{"formula": "Ti2Pt4Cu3", "sg": "C2/m", "xc": "r2SCAN meta-GGA", "unit cell volume [Å³]": 252.0, "number of formula units Z": 2, "volume per atom [Å³]": 14.00}
{"formula": "Pb2Sn2MgS5", "sg": "R3m", "xc": "r2SCAN meta-GGA", "unit cell volume (hexagonal axes) [Å³]": 721.0, "number of atoms in the cell": 30}
{"formula": "HgMnSbO4", "sg": "P4322", "xc": "PBE+U", "volume of the unit cell [Å³]": 406.3, "number of atoms in the cell": 28}
{"formula": "trigonal AlGaInSb3", "sg": "P3m1, trigonal", "xc": "DFT (PBEsol)", "unit cell volume [Å³]": 184.8, "number of formula units Z": 1}
{"formula": "rhombohedral InMgZn17", "sg": "R3m, rhombohedral", "xc": "r2SCAN meta-GGA", "cell volume (hexagonal axes) [Å³]": 892.1, "number of formula units Z": 3}
{"formula": "15R-silicon carbide", "sg": "R3m, rhombohedral", "xc": "DFT (PBE)", "cell volume V (hexagonal axes, 30 atoms) [Å³]": 313.6, "volume per atom [Å³]": 10.45}
{"formula": "tetragonal CeIn7Pt2", "sg": "I4/mmm, tetragonal", "xc": "r2SCAN meta-GGA", "volume of the conventional unit cell [Å³]": 467.8, "number of formula units Z": 2, "volume per atom [Å³]": 23.39}
{"formula": "hexagonal Ga2Pu", "sg": "P6/mmm, hexagonal", "xc": "r2SCAN meta-GGA", "volume of the unit cell [Å³]": 60.90, "number of formula units Z": 1}
{"formula": "triclinic Al5GaN3P3", "sg": "P1, triclinic", "xc": "DFT (PBEsol)", "unit cell volume (Z = 1) [Å³]": 177.7}
{"formula": "cubic Au6InSr2", "sg": "Fm-3m, cubic", "xc": "PET-MAD-S 1.6 (machine-learned potential)", "cell volume [Å³]": 860.1, "number of formula units Z": 4}
{"formula": "orthorhombic C37W35", "sg": "Amm2, orthorhombic", "xc": "r2SCAN meta-GGA", "volume of the conventional unit cell (Z = 2) [Å³]": 1502}
{"formula": "cubic CaGeMg", "sg": "F-43m, cubic", "xc": "r2SCAN meta-GGA", "conventional cell volume [Å³]": 308.6, "number of atoms in the cell": 12}